Simulation summary

Calculations on a Ga2AlAsS3(31-1) slab (#8) with r²SCAN+rVV10 yield a surface energy of 0.73 J/m².

With r2SCAN, we obtain for a MoCo(10-14) slab (#166) a surface energy of 2.85 J/m².

With r2SCAN, we obtain for the (20-1) surface of RuIr2Te6 (C2/m) a surface energy of 0.75 J/m².

With r2SCAN, we obtain for a MoMn2B4(112) slab (#71) (B termination above MnB) a surface energy of 1.98 J/m².

With r2SCAN, we obtain for a Ba2Pt3Ge5(101) slab (#72) a surface energy of 0.73 J/m².

With r2SCAN, we obtain for a Sc6Cu5Zn(010) slab (#65) (20.5 Å thick film) a surface energy of 1.39 J/m².

Calculations on the (100) surface of LaNiBN (P4/nmm) (ending in LaNiBN over LaNiBN) with r2SCAN yield a surface energy of 1.65 J/m².

With r2SCAN, we obtain for the (130) surface of Zr3AsN (Cmcm) (ending in As over Zr) a surface energy of 1.41 J/m².

Calculations on a C9H10CeNO12(010) slab (#2) (a half-occupied layer of H termination above H) with r²SCAN+rVV10 yield a surface energy of 0.39 J/m².

Calculations on a PtZn4(001) slab (#8) with r2SCAN yield a surface energy of 1.23 J/m².

With r²SCAN+rVV10, we obtain for the (100) surface of CsGa11Sb12 (C2) a surface energy of 0.25 J/m².

With r2SCAN, we obtain for a BaNiSb(001) slab (#198) (6.8 Å thick film) a surface energy of 0.62 J/m².